Calculated properties

Formula  Symmetry  Method  Result
Sr3Au8Bi  R3m, No. 160  r2SCAN meta-GGA  shortest Au–Au distance 2.82 Å; minimum Sr–Au interatomic distance 3.24 Å; minimum Au–Bi interatomic distance 3.34 Å
Zn2Ga  Fd-3m, No. 227  r2SCAN meta-GGA  Drude plasma energy ħΩ_p 10.13 eV; RMS Fermi velocity 14.5 ×10⁵ m/s; product of electrical resistivity ρ and carrier mean free path λ 7.27 ×10⁻¹⁶ Ω m²